First-principles data

When F2Mn (rutile, P42/mnm) is measured, the shear modulus is 30.8 GPa (298 K, Hill average from single-crystal elastic constants, ultrasonic pulse). fluorite-type F2Mn was studied in r²SCAN, where its shear modulus of elasticity equals 36 GPa and its Young's modulus E equals 99 GPa.
Rh3CuZn4 intermetallic (space group #139) was studied in r²SCAN, where its shear modulus of elasticity equals 73 GPa and its Young's modulus E equals 192 GPa.
praseodymium arsenide (PrAs2) (space group #14) was studied in r²SCAN, where its shear modulus of elasticity equals 44.5 GPa, its Young's modulus E equals 110 GPa, its Poisson's ratio equals 0.24, its calculated density equals 6.53 g/cc, its bulk modulus under hydrostatic loading equals 69.8 GPa and its universal elastic anisotropy (AU) equals 0.13.
Within r²SCAN, titanium aluminum boride (Ti2AlB6) (space group #191) is found to have a shear modulus of elasticity of 224 GPa, a Young's modulus E of 513 GPa, a Poisson's ratio of 0.15, a calculated density of 4.10 g/cc, a bulk modulus under hydrostatic loading of 240 GPa and a universal elastic anisotropy (AU) of 0.16.
Within r²SCAN, BaCa2Zn6 intermetallic (space group #191) is found to have a shear modulus of elasticity of 15.1 GPa, a Young's modulus E of 40.0 GPa, a Poisson's ratio of 0.32, a calculated density of 4.72 g/cc, a bulk modulus under hydrostatic loading of 33.8 GPa and a universal elastic anisotropy (AU) of 1.0.
Within r²SCAN, Y3Mg2 intermetallic (space group #123) is found to have a shear modulus of elasticity of 23.8 GPa, a Young's modulus E of 60.3 GPa, a Poisson's ratio of 0.26, a calculated density of 3.61 g/cc, a bulk modulus under hydrostatic loading of 42.7 GPa and a universal elastic anisotropy (AU) of 3.5.
strontium copper zinc germanide (Sr2Cu4ZnGe3) (space group #115) was studied in r²SCAN, where its shear modulus of elasticity equals 38.5 GPa, its Young's modulus E equals 99.2 GPa, its Poisson's ratio equals 0.29, its calculated density equals 6.47 g/cc, its bulk modulus under hydrostatic loading equals 78.0 GPa and its universal elastic anisotropy (AU) equals 0.71.
Within r2SCAN+rVV10, CoGeTe3 (space group R-3) is found to have a shear modulus of elasticity of 20.5 GPa, a Young's modulus E of 52.1 GPa, a Poisson's ratio of 0.27, a calculated density of 6.65 g/cc, a bulk modulus under hydrostatic loading of 26.7 GPa and a universal elastic anisotropy (AU) of 7.0.
C3Cr2Ga3Mn2Nb2 (space group #15) was studied in r²SCAN, where its shear modulus of elasticity equals 98 GPa and its Young's modulus E equals 239 GPa.
Within r²SCAN, iridium indium boride (Ir2InB2) (space group #139) is found to have a shear modulus of elasticity of 71.9 GPa, a Young's modulus E of 192 GPa, a Poisson's ratio of 0.34, a calculated density of 13.7 g/cc, a bulk modulus under hydrostatic loading of 198 GPa and a universal elastic anisotropy (AU) of 0.26.
Ca3Si2As4 (space group C2/c) was studied in r²SCAN, where its shear modulus of elasticity equals 36.3 GPa, its Young's modulus E equals 88.2 GPa, its Poisson's ratio equals 0.22, its calculated density equals 3.65 g/cc, its bulk modulus under hydrostatic loading equals 51.7 GPa and its universal elastic anisotropy (AU) equals 0.27.
silver iron indium telluride (AgFe2InTe4) (space group #121) was studied in r2SCAN+rVV10, where its shear modulus of elasticity equals 13 GPa and its Young's modulus E equals 35 GPa.
Within r2SCAN+rVV10, Ag2HgS3SeSn (space group #8) is found to have a shear modulus of elasticity of 12 GPa and a Young's modulus E of 34 GPa.
calcium lanthanum antimonide (CaLaSb) (space group #139) was studied in r2SCAN+rVV10, where its shear modulus of elasticity equals 32.9 GPa, its Young's modulus E equals 81.3 GPa, its Poisson's ratio equals 0.23, its calculated density equals 5.24 g/cc, its bulk modulus under hydrostatic loading equals 50.9 GPa and its universal elastic anisotropy (AU) equals 0.59.
Within r²SCAN, Y4ScMg3 intermetallic (space group #123) is found to have a shear modulus of elasticity of 23.8 GPa, a Young's modulus E of 60.3 GPa, a Poisson's ratio of 0.27, a calculated density of 3.49 g/cc, a bulk modulus under hydrostatic loading of 42.6 GPa and a universal elastic anisotropy (AU) of 3.1.
magnesium vanadium oxide (MgVO2) (space group #166) was studied in r2SCAN+U, where its shear modulus of elasticity equals 121 GPa and its Young's modulus E equals 295 GPa.